Calculated properties

triclinic BrI₂Lu [#2] was studied in r2SCAN+rVV10, where its cell volume (Z = 2) equals 306.1 Å³. Within PBEsol, orthorhombic B₄CoFe₃ [#44] is found to have a volume of the unit cell of 124.0 Å³ and a number of formula units Z of 2. Li2C2 [Immm] was studied in r2SCAN+rVV10, where its cell volume (8 atoms) equals 92.40 Å³ and its volume per atom equals 11.55 Å³. Pb2BeSSe2 [Imm2] was studied in TM, where its unit cell volume equals 273.2 Å³ and its number of atoms in the cell equals 12. Within LDA, 4H-CSi is found to have a unit cell volume of 81.60 Å³ and a number of atoms in the cell of 8. Within WC, cubic AuF₃Mg [#221] is found to have a unit cell volume (Z = 1) of 61.18 Å³. cubic F₂Sr [#225] was studied in PW91, where its cell volume (12 atoms) equals 200.6 Å³. Within rev-vdW-DF2, hexagonal Mo₃Se₈Sn [#187] is found to have a conventional cell volume of 260.0 Å³ and a number of formula units Z of 1. monoclinic BrCsHgI₂ [#11] was studied in PET-OMAD-S (machine-learned potential), where its unit cell volume (Z = 2) equals 441.4 Å³. orthorhombic BiILa₄O₄ [#59] was studied in r2SCAN+rVV10, where its unit cell volume (Z = 2) equals 455.4 Å³ and its volume per atom equals 22.77 Å³. Within PBEsol, delafossite AgInO₂ is found to have a cell volume (hexagonal axes, Z = 3) of 175.6 Å³. tetragonal BiNaS₂ [#123] was studied in PBE, where its cell volume equals 93.16 Å³ and its number of formula units Z equals 1.